According to r2SCAN+rVV10, Ba2LaAg5S6 [C2/m] has a magnetic moment per atom of 0.00 μB/atom.
According to DFT-r2SCAN, Al23Ni6Y4 [#12] has a rigidity modulus of 69.9 GPa, an elastic modulus of 172 GPa, a transverse contraction ratio of 0.23, a mass per unit volume of 4.12 g cm⁻³, a bulk modulus (K) of 106 GPa and an elastic anisotropy index Aᵁ of 0.35.
At the DFT-r2SCAN level, LaCu2As2 [P4/nmm] shows an unscreened Drude ħω_p of 4.23 eV, an unscreened plasma energy (minimum over polarisation directions) of 1.20 eV, a lowest bulk plasmon energy of 15.31 eV, an αs (opaque sample) of 47 %, a visible transmittance T_vis at a film thickness of 10 nm of 21 % and a width of the hyperbolic region of 0.54 eV.
According to DFT-r2SCAN, Zr6AlN [R-3] has a magnitude of the Al quadrupole coupling constant of 2.91 MHz, a position of the highest-frequency peak in the aluminum NQR spectrum of 0.874 MHz, an electric field gradient Vzz at N of 0.67 ×10²¹ V/m², an EFG asymmetry (N) of 0.00, a magnitude of the N quadrupole coupling constant of 0.331 MHz and a position of the highest-frequency peak in the nitrogen NQR spectrum of 0.248 MHz.
At the r2SCAN+rVV10 with HSE06 band edges level, a S-on-Se antisite defect in VAg3Se3S [#160] (under the most favorable growth conditions for the defect) shows a formation energy (EF = Eg/2) of 0.26 eV.
At the N12 level, TaNb5W4Mo2 [I4mm] shows a volume per atom of 16.5 Å3/atom.
At the r2SCAN+rVV10 with HSE06 band edges level, a Li interstitial in orthorhombic V2O5 [#59] (remark: further charges may be stable) shows an ε(+1/0) − Ev of 2.83 eV and a donor ionization energy (+1/0) of 0.43 eV.
At the r2SCAN+SOC level, VWTa2C4 [#38] shows a DOS within ~0.2 eV of EF of 0.651 states/eV per atom.
According to PET-OMat-S (machine-learned potential), PtPd6Cu [P4/mmm] has a lowest zone-center optical phonon frequency (negative if imaginary) of 90.96 1/cm.
According to DFT-r2SCAN, CrIr2Zn2 [I4/mmm] has an electric field gradient Vzz at Cr of 2.19 ×10²¹ V/m², an EFG asymmetry (Cr) of 0.08, a magnitude of the Cr quadrupole coupling constant of 7.95 MHz, a position of the highest-frequency peak in the chromium NQR spectrum of 3.98 MHz, an electric field gradient Vzz at Zn of -0.51 ×10²¹ V/m² and an EFG asymmetry (Zn) of 0.14.
According to r2SCAN+SOC, electron transport in In2SrN2 [#194] (remark: The undoped crystal's own electrons and holes change the coefficient by 10 μV/K or more up to 10¹⁸ per cm³ at 900 K, and the second set's often at heavier doping and lower temperature too. Those values hang on the gap, and on giving electrons and holes the same relaxation time. r2SCAN usually makes a gap too narrow. HSE06 gives these bands a gap of 1.12 eV) has a maximum PF/τ at 300 K of 1.4 ×10¹⁰ W/(m K² s), a maximum PF/τ at 600 K of 3.8 ×10¹⁰ W/(m K² s) and a maximum PF/τ at 900 K of 6.5 ×10¹⁰ W/(m K² s).
According to r2SCAN+rVV10, BiAgO2 [#11] (600 K) has a κL of 2.3 W/(m K), a kL (no isotope scattering) of 2.3 W/(m K), a lattice thermal conductivity at a grain size of 100 nm of 1.9 W/(m K), a lattice thermal diffusivity αL of 1.0 mm²/s, an isochoric heat capacity per unit volume of 2.29 MJ/(m³ K) and an anharmonic linewidth/frequency (heat-capacity-weighted, %) of 7.8.
At the r2SCAN+rVV10 level, bismuth phosphate (10-10) (P3_121) on a tin dioxide (110) (P4_2/mnm) substrate shows a shortest interatomic distance across the interface of 2.09 Å.
According to DFT-r2SCAN, ZnAgNiLa2(010) [#11] (9.0 Å thick layer) has an average nearest-neighbor distance of 2.637 Å, a film thickness measured between the outermost atomic centers of 6.761 Å and a smallest interatomic separation of 2.420 Å.
At the r2SCAN+rVV10 with HSE06 band edges level, silica(100) (P4_12_12)/cadmium sulfide (110) (F-43m) shows a valence band offset ΔEv (positive if lower in CdS) of -2.84 eV and a conduction band offset ΔEc (positive if lower in CdS) of 2.60 eV.
At the DFT-PBEsol level, Mg2ZrRu4Ge [P4/mmm] shows an enthalpy of formation of -0.21 eV atom⁻¹.